DFT results

| Compound | Symmetry | System | Functional | Remark | Result |
|---|---|---|---|---|---|
| monoclinic Hf1 Mo4 | C2/m | - | r2SCAN meta-GGA | - | width of hyperbolic range 0.00 eV; mean interband ε2 from 800 to 2500 nm 52 |
| trigonal C1 Nb2 Se1 Te1 | P3m1 | - | r2SCAN+rVV10 | - | reflectance (450 nm) 48 %; reflectance (550 nm) 41 %; reflectance (633 nm) 43 %; reflectance (650 nm) 42 % |
| orthorhombic Al2 Ge2 Sr3 | Immm | electron carriers | r2SCAN with spin–orbit coupling | The undoped crystal's own electrons and holes change the coefficient by 10 μV/K or more up to 10²¹ per cm³ at 300 K, up to 10²¹ at 600 K and up to 10²¹ at 900 K, and the second set's often at heavier doping and lower temperature too. Those values hang on the overlap, and on giving electrons and holes the same relaxation time. r2SCAN can close a real gap. HSE06 gives these bands no gap | Seebeck coefficient at 600 K (doping 1e+18 per cm³) -5 μV/K; Seebeck coefficient at 600 K (doping 1e+19 per cm³) -5 μV/K; Seebeck coefficient at 600 K (doping 1e+20 per cm³) -4 μV/K; Seebeck coefficient at 600 K (doping 1e+21 per cm³) -2 μV/K |
| Sr5Bi2OSe | P4/mmm | - | HSE06 hybrid DFT | - | bulk modulus 41 GPa |